When PbVO3Cl (Pnma) is calculated with HSE06+D3, the cell volume V (Z = 4) is 373.2 Å³.
When rock-salt NaF (Fm-3m) is calculated with PBEsol, the volume of the unit cell (Z = 4) is 99.13 Å³ and the volume per atom is 12.39 Å³.
When Sr2LaVO6 (Cmc21) is calculated with r²SCAN, the volume of the conventional unit cell is 656.4 Å³ and the number of atoms in the cell is 40.
When AgNbS3 (R3c) is calculated with r²SCAN, the volume of the unit cell (hexagonal axes, 30 atoms) is 619.8 Å³.
When CsLiS2 (Imm2) is calculated with SevenNet-0 (machine-learned potential), the unit-cell volume is 306.7 Å³ and the number of atoms in the cell is 8.
We ran rev-vdW-DF2 on Zr2TiSe6 (C2/m) and found that its unit cell volume (18 atoms) is 430.4 Å³ and its volume per atom is 23.91 Å³.
We ran rev-vdW-DF2 on WTi3Te8 (Imm2) and found that its unit cell volume (24 atoms) is 640.7 Å³.
We ran r2SCAN+rVV10 on Y2BiO3Br3 (C2/m) and found that its cell volume (Z = 4) is 734.4 Å³.
We ran vdW-DF on Ta2Ga (I4/mmm) and found that its cell volume is 107.1 Å³ and its number of atoms in the cell is 6.
When Sb3Te4 (P63/m) is calculated with PBEsol, the unit cell volume (14 atoms) is 446.4 Å³ and the volume per atom is 31.88 Å³.
We ran r²SCAN on NbAuZn (P-6m2) and found that its conventional cell volume (3 atoms) is 48.96 Å³.
We ran r2SCAN+U on SrLu7W8O32 (P1) and found that its volume of the unit cell (48 atoms) is 576.0 Å³ and its volume per atom is 12.00 Å³.
When high cristobalite (SiO2) is calculated with PBE, the unit cell volume is 414.4 Å³, the number of formula units Z is 8 and the volume per atom is 17.27 Å³.
When In3SiN (Cmcm) is calculated with MACE-MPA-0 (machine-learned potential), the unit cell volume is 384.0 Å³ and the number of atoms in the cell is 20.
We ran TM on BaAg2Sn2 (I4/mmm) (remark: doubtful: the cell isn't fully relaxed) and found that its cell volume is 260.1 Å³ and its number of atoms in the cell is 10.
When MgZn3Si2S8 (R-3m) is calculated with PBEsol, the unit cell volume (hexagonal axes) is 746.0 Å³, the number of formula units Z is 3 and the volume per atom is 17.76 Å³.
We ran r2SCAN+D3(BJ)-ATM on Cd3Be3S2Se4 (P3m1) and found that its volume of the conventional unit cell is 256.3 Å³ and its number of formula units Z is 1.
We ran r2SCAN+U+rVV10 on Mg2CrBr6 (C2/m) and found that its cell volume V is 477.2 Å³ and its number of formula units Z is 2.
When SrLaAg2Ge2 (P-3m1) is calculated with vdW-DF-cx (remark: doubtful: it relaxed to a cell whose proportions differ from the given one's by over 8%), the volume of the conventional unit cell (Z = 1) is 144.4 Å³.
We ran PET-OMat-S (machine-learned potential) on TiNbMnRu (P4mm) and found that its volume of the unit cell (4 atoms) is 58.41 Å³.
We ran PBEsol on HfAg (P4/nmm) and found that its unit cell volume is 74.97 Å³ and its number of formula units Z is 2.
When Ti3Ta2Sb (P4/mmm) is calculated with r²SCAN, the unit cell volume (6 atoms) is 107.5 Å³.
We ran r²SCAN on YBe2Al2 (I4/mmm) and found that its unit cell volume (10 atoms) is 156.8 Å³.
When CaO is calculated with PBEsol, the unit-cell volume is 108.4 Å³ and the number of atoms in the cell is 8.